Calculated properties

At the DFT-HSE06 level, Ga2LiRbS4 (I-4, No. 82) shows a volume of 24.0 Å³ per atom.